DFT results

* Cu2NiCa8 [C2/m, #12]: r²SCAN+rVV10 principal EFG component Vzz at the Ni site -1.10 ×10²¹ V/m², η of the EFG at Ni 0.17, absolute value of the nuclear quadrupole coupling constant of nickel 4.31 MHz, highest NQR transition frequency for Ni 2.17 MHz, principal EFG component Vzz at the Cu site 2.27 ×10²¹ V/m², η of the EFG at Cu 1
* CaLaSi [Pnma]: r²SCAN principal EFG component Vzz at the Ca site -1.71 ×10²¹ V/m², η of the EFG at Ca 0.30, absolute value of the nuclear quadrupole coupling constant of calcium 1.69 MHz, highest NQR transition frequency for Ca 0.358 MHz, principal EFG component Vzz at the La site 8.71 ×10²¹ V/m², η of the EFG at La 0.43
* Sr2Pt3CuSi4 [P-4m2]: r²SCAN principal EFG component Vzz at the Sr site 2.54 ×10²¹ V/m², η of the EFG at Sr 0.48, absolute value of the nuclear quadrupole coupling constant of strontium 18.7 MHz, highest NQR transition frequency for Sr 3.07 MHz, principal EFG component Vzz at the Cu site 1.05 ×10²¹ V/m², η of the EFG at Cu 0.00
* Al3Zr2 [P4/m, #83]: r²SCAN principal EFG component Vzz at the Zr site -4.15 ×10²¹ V/m², η of the EFG at Zr 0.74, absolute value of the nuclear quadrupole coupling constant of zirconium 17.7 MHz, highest NQR transition frequency for Zr 4.88 MHz
* GaBeCsI4 [P21/m, #11]: r²SCAN+rVV10 principal EFG component Vzz at the Cs site 3.50 ×10²¹ V/m², η of the EFG at Cs 0.24, absolute value of the nuclear quadrupole coupling constant of cesium 0.290 MHz, highest NQR transition frequency for Cs 0.062 MHz, principal EFG component Vzz at the Be site 0.028 ×10²¹ V/m², η of the EFG at Be 0.39
* GaIrMg2Ba [P4/mmm, #123]: r²SCAN principal EFG component Vzz at the Ba site -0.65 ×10²¹ V/m², η of the EFG at Ba 0.00, absolute value of the nuclear quadrupole coupling constant of barium 3.69 MHz, highest NQR transition frequency for Ba 1.84 MHz, principal EFG component Vzz at the Mg site -4.91 ×10²¹ V/m², η of the EFG at Mg 0.27
* Al2HfSc9 [P4/mmm, #123]: r²SCAN principal EFG component Vzz at the Hf site -4.98 ×10²¹ V/m², η of the EFG at Hf 0.00, absolute value of the nuclear quadrupole coupling constant of hafnium 406 MHz, highest NQR transition frequency for Hf 87.0 MHz, principal EFG component Vzz at the Al site 0.49 ×10²¹ V/m², η of the EFG at Al 0.00
* Ir2Hf2La [I4/mmm, #139]: r²SCAN principal EFG component Vzz at the La site 7.13 ×10²¹ V/m², η of the EFG at La 0.00, absolute value of the nuclear quadrupole coupling constant of lanthanum 35.5 MHz, highest NQR transition frequency for La 7.61 MHz, η of the EFG at Hf 0.00
* Sr2Rh3IrGa4 [P-4m2]: r²SCAN principal EFG component Vzz at the Sr site 1.07 ×10²¹ V/m², η of the EFG at Sr 0.87, absolute value of the nuclear quadrupole coupling constant of strontium 7.86 MHz, highest NQR transition frequency for Sr 1.23 MHz
* ZnYb2Se4 [Fd-3m, #227]: r²SCAN+rVV10 principal EFG component Vzz at the Zn site -0.02 ×10²¹ V/m², principal EFG component Vzz at the Se site 10.3 ×10²¹ V/m², η of the EFG at Se 0.05
* Al2CaSi6O16 [P1, #1]: r²SCAN principal EFG component Vzz at the Ca site 4.49 ×10²¹ V/m², η of the EFG at Ca 0.30, absolute value of the nuclear quadrupole coupling constant of calcium 4.43 MHz, highest NQR transition frequency for Ca 0.940 MHz
* Ti2Ni9Si [P4/mmm]: r²SCAN principal EFG component Vzz at the Ti site 0.46 ×10²¹ V/m², η of the EFG at Ti 0.00, absolute value of the nuclear quadrupole coupling constant of titanium 2.73 MHz, highest NQR transition frequency for Ti 0.585 MHz, principal EFG component Vzz at the Si site 0.04 ×10²¹ V/m², η of the EFG at Si 0.00
* Sc3CoRu2Sn3 [P-62m]: r²SCAN principal EFG component Vzz at the Sc site 2.15 ×10²¹ V/m², η of the EFG at Sc 0.04, absolute value of the nuclear quadrupole coupling constant of scandium 11.4 MHz, highest NQR transition frequency for Sc 2.45 MHz, principal EFG component Vzz at the Co site 12.2 ×10²¹ V/m², η of the EFG at Co 0.00
* V2CuSrO7 [Pnma, #62]: r²SCAN+U principal EFG component Vzz at the Sr site -4.67 ×10²¹ V/m², η of the EFG at Sr 0.49, absolute value of the nuclear quadrupole coupling constant of strontium 34.4 MHz, highest NQR transition frequency for Sr 5.62 MHz, principal EFG component Vzz at the Cu site -19.3 ×10²¹ V/m², η of the EFG at Cu 0.00
* Sr4Bi2N [Cmmm]: r²SCAN+rVV10 principal EFG component Vzz at the Bi site 34.6 ×10²¹ V/m², η of the EFG at Bi 0.06, absolute value of the nuclear quadrupole coupling constant of bismuth 353 MHz, highest NQR transition frequency for Bi 58.8 MHz, principal EFG component Vzz at the N site -1.39 ×10²¹ V/m², η of the EFG at N 0.41
* Mn4Zr3Ge4 [Immm, #71]: r²SCAN principal EFG component Vzz at the Mn site -2.57 ×10²¹ V/m², η of the EFG at Mn 0.51, absolute value of the nuclear quadrupole coupling constant of manganese 20.5 MHz, highest NQR transition frequency for Mn 5.89 MHz
* YLa3Te6 [P21/c, #14]: r²SCAN+rVV10 principal EFG component Vzz at the Y site -2.79 ×10²¹ V/m², η of the EFG at Y 0.51
* GdCoSi2 [Cmcm]: r²SCAN principal EFG component Vzz at the Gd site 6.66 ×10²¹ V/m², η of the EFG at Gd 0.31, absolute value of the nuclear quadrupole coupling constant of gadolinium 205 MHz, highest NQR transition frequency for Gd 104 MHz, principal EFG component Vzz at the Co site -0.59 ×10²¹ V/m², η of the EFG at Co 0.29
* CaSc5S6 [C2/m]: r²SCAN principal EFG component Vzz at the Ca site -0.17 ×10²¹ V/m², η of the EFG at Ca 0.00, absolute value of the nuclear quadrupole coupling constant of calcium 0.171 MHz, highest NQR transition frequency for Ca 0.037 MHz
* TaZnGa2 [I-4m2]: r²SCAN principal EFG component Vzz at the Ta site -9.30 ×10²¹ V/m², η of the EFG at Ta 0.00, absolute value of the nuclear quadrupole coupling constant of tantalum 713 MHz, highest NQR transition frequency for Ta 153 MHz, principal EFG component Vzz at the Zn site -2.82 ×10²¹ V/m², η of the EFG at Zn 0.00
* Ag3BaSi [I4mm, #107]: r²SCAN principal EFG component Vzz at the Ba site -4.28 ×10²¹ V/m², η of the EFG at Ba 0.00, absolute value of the nuclear quadrupole coupling constant of barium 24.4 MHz, highest NQR transition frequency for Ba 12.2 MHz, principal EFG component Vzz at the Si site 1.68 ×10²¹ V/m², η of the EFG at Si 0.00
* In3ZnPt2Y3 [P-62m, #189]: r²SCAN principal EFG component Vzz at the Y site 5.92 ×10²¹ V/m², η of the EFG at Y 0.17, principal EFG component Vzz at the Zn site 3.08 ×10²¹ V/m², η of the EFG at Zn 0.00, absolute value of the nuclear quadrupole coupling constant of zinc 9.08 MHz, highest NQR transition frequency for Zn 2.72 MHz
* C9H22ClNO6 [P-1, #2]: r²SCAN+rVV10 principal EFG component Vzz at the N site -2.70 ×10²¹ V/m², η of the EFG at N 0.07, absolute value of the nuclear quadrupole coupling constant of nitrogen 1.34 MHz, highest NQR transition frequency for N 1.03 MHz, principal EFG component Vzz at the Cl site 3.79 ×10²¹ V/m², η of the EFG at Cl 0.68
* Mg2AgIn8 [P4/mmm]: r²SCAN principal EFG component Vzz at the Mg site 0.27 ×10²¹ V/m², η of the EFG at Mg 0.00, absolute value of the nuclear quadrupole coupling constant of magnesium 1.29 MHz, highest NQR transition frequency for Mg 0.388 MHz